Computed values

We ran r2SCAN on the 99Ru Mössbauer spectrum of Mo2RuV3 (Cmmm) and found that its isomer shift against Ru metal (Ru) is 0.11 mm/s, its quadrupole coupling (Ru) is -0.18 mm/s, its field gradient Vzz (Ru) is -2.38 ×10²¹ V/m² and its field gradient's asymmetry (Ru) is 0.06.
We ran r2SCAN on the 99Ru Mössbauer spectrum of Ba4RuIr2O10 (Cmc21) and found that its isomer shift against Ru metal (Ru) is -0.16 mm/s, its quadrupole coupling (Ru) is -0.14 mm/s, its field gradient Vzz (Ru) is -1.75 ×10²¹ V/m² and its field gradient's asymmetry (Ru) is 0.22.
We ran r2SCAN on the 99Ru Mössbauer spectrum of NbRuTa2 (P4/mmm) and found that its isomer shift against Ru metal (Ru) is -0.05 mm/s, its quadrupole coupling (Ru) is -0.59 mm/s, its field gradient Vzz (Ru) is -7.63 ×10²¹ V/m² and its field gradient's asymmetry (Ru) is 0.00.
We ran r2SCAN on the 99Ru Mössbauer spectrum of CoRuGaAl (F-43m) and found that its isomer shift against Ru metal (Ru) is -0.39 mm/s, its quadrupole coupling (Ru) is -0.01 mm/s, its field gradient Vzz (Ru) is -0.187 ×10²¹ V/m² and its field gradient's asymmetry (Ru) is 0.00.
When the 99Ru Mössbauer spectrum of cubic RuSe2 is calculated with r2SCAN, the isomer shift against Ru metal (Ru) is -0.56 mm/s, the quadrupole coupling (Ru) is -0.44 mm/s, the field gradient Vzz (Ru) is -5.68 ×10²¹ V/m² and the field gradient's asymmetry (Ru) is 0.00.
We ran r2SCAN on the 99Ru Mössbauer spectrum of Ge2In3La3Ru (P-62m) and found that its isomer shift against Ru metal (Ru) is -0.42 mm/s, its quadrupole coupling (Ru) is 0.06 mm/s, its field gradient Vzz (Ru) is 0.82 ×10²¹ V/m² and its field gradient's asymmetry (Ru) is 0.00.